- PdPt$_{3}$Al$_{8}$ [Pm$\bar{3}$m, No. 221]: r2SCAN meta-GGA average linear CTE at 300 K 8.298 10⁻⁶/K, Grüneisen coefficient at a temperature of 300 K 1.540, C$_{p}$(300 K) 278.6 J/(mol K), S_298.15 347.2 J/(mol K)
- MgZr$_{2}$O$_{5}$ [Cmcm, No. 63]: r2SCAN meta-GGA vib. entropy (50 K) 6.4 J/(mol K), vib. entropy (100 K) 29.6 J/(mol K), vib. entropy (200 K) 89.6 J/(mol K), vib. entropy (298 K) 144.0 J/(mol K), vib. entropy (600 K) 263.2 J/(mol K), vib. entropy (1000 K) 360.0 J/(mol K)
- Hf$_{2}$Co$_{3}$Si$_{5}$ [Cmc2$_{1}$, No. 36]: r2SCAN meta-GGA ΔE$_{hull}$ 47 meV atom⁻¹, cohesive energy (E$_{coh}$) 5.64 eV/atom, Fermi-level density of states 0.27 per eV per atom, γ$_{band}$ 6.4 mJ/(mol K²), mass density 8.39 g/cm^3, formation energy E$_{f}$ calculated with spin–orbit coupling (SOC) -0.613 eV/atom
- Ta$_{8}$ZrNb [P$\bar{1}$, No. 2]: PBEsol+DMFT Sommerfeld coefficient γ 37.94 mJ/(mol K²)
- Ti$_{6}$Mn$_{6}$Fe$_{3}$Ga$_{2}$Si [C2/m, No. 12], double counting: fixed, bands: pbesol, kelvin: 600: PBEsol+DMFT at 600 K with a fixed double counting magnetic-ion PDOS normalized to the total DOS at the poorer DMFT gap edge (0 when the gap is absent or determined by a wide band) 0.00 %, electronic heat capacity coefficient by DMFT 209 mJ/(mol K²)
- Nb3V2B6 [Cmmm]: r2SCAN meta-GGA ΔE$_{hull}$ 43 meV atom⁻¹, cohesive energy (E$_{coh}$) 6.80 eV/atom, Fermi-level density of states 0.31 per eV per atom, γ$_{band}$ 8.0 mJ/(mol K²), mass density 6.73 g/cm^3
- ScTi5In6 [Immm]: r2SCAN meta-GGA ΔE$_{hull}$ 0.0 meV atom⁻¹, cohesive energy (E$_{coh}$) 3.80 eV/atom, Fermi-level density of states 0.41 per eV per atom, γ$_{band}$ 11.5 mJ/(mol K²), mass density 6.82 g/cm^3
- NiHfZrSi3 [Amm2, #38]: PBEsol+DMFT Sommerfeld coefficient γ 8.598 mJ/(mol K²)
- Y$_{2}$MnGaC [P4/mmm, No. 123]: r2SCAN meta-GGA cohesive energy (E$_{coh}$) 4.91 eV/atom, Fermi-level density of states 0.39 per eV per atom, γ$_{band}$ 4.60 mJ/(mol K²), mass density 5.46 g/cm^3
- MoRuRhIr [Pmmm, No. 47]: r2SCAN meta-GGA ΔE$_{hull}$ 73 meV atom⁻¹, cohesive energy (E$_{coh}$) 6.33 eV/atom, Fermi-level density of states 0.56 per eV per atom, γ$_{band}$ 5.24 mJ/(mol K²), mass density 14.45 g/cm^3, formation energy E$_{f}$ calculated with spin–orbit coupling (SOC) -0.212 eV/atom
- Fe$_{77}$B$_{12}$Zr$_{11}$ metallic glass: r2SCAN meta-GGA (remark: a learned potential made the glass) vibrational entropy at 300 K 3.38 k_B per atom, zero-point vibrational energy (ZPVE) 41.8 meV atom⁻¹
- Co3MnTe4 [P-43m]: r2SCAN meta-GGA ΔE$_{hull}$ 125 meV atom⁻¹, cohesive energy (E$_{coh}$) 3.43 eV/atom, Fermi-level density of states 0.15 per eV per atom, γ$_{band}$ 2.88 mJ/(mol K²), mass density 5.88 g/cm^3, formation energy E$_{f}$ calculated with spin–orbit coupling (SOC) -0.113 eV/atom